Simulation summary

cubic barium ruthenate was studied in r2SCAN, where its Curie point temperature equals 462 K, its magnetic transition temperature from mean-field theory (MFT) equals 750 K, its Curie-Weiss temperature θ$_{CW}$ equals 750 K and its bandwidth of the spin-wave dispersion equals 519 meV. Experiment gives it a Curie temperature of 60 K (cubic perovskite, synthesised at 18 GPa).

Within r2SCAN, tetragonal barium molybdate is found to have an elastic compliance sum S$_{11}$ + S$_{12}$ at 0 K of 9.55 1/TPa, an elastic compliance S$_{13}$ at 0 K of -4.95 1/TPa and an elastic compliance S$_{33}$ at 0 K of 16.9 1/TPa.

the ScIn$_3$GaN$_5$(11-20) surface (R3m, No. 160) (5.2-Å-thick slab) was studied in HSE06, where its computed minimum direct band gap equals 1.601 eV.

platinum(II) sulfide (P4$_2$/mmc, No. 131) was studied in HSE06, where its computed minimum direct band gap equals 1.81 eV. As measured, it has a band gap of 0.64 eV (thermal gap).